First-principles data

Within GGA-PBEsol, BaMgIn3 (I4mm) is found to have a ρ(300 K) of 30.5 μΩ·cm. Within r2SCAN+U, orthorhombic U3O8 (Cmcm, No. 63) is found to have an average QTAIM charge of U of 2.98 e and an average QTAIM charge of O of -1.12 e. Within r2SCAN+rVV10, the (331) facet of cubic BiAuCaSr (F-43m, No. 216) (terminated by half a layer of Au over Sr and, on the other side, terminated by half a layer of Au over Ca) is found to have a mean surface energy γ of 0.69 J/m² and an average isotropic surface stress (positive = tensile) of 0.8 N/m. Within GFN1-xTB (tight binding), trigonal Mo3TiS2Se6 (P3m1, No. 156) (remark: doubtful: it relaxed to a cell whose proportions differ from the given one's by over 8%) is found to have an average volume per atom of 19.4 Å3/atom.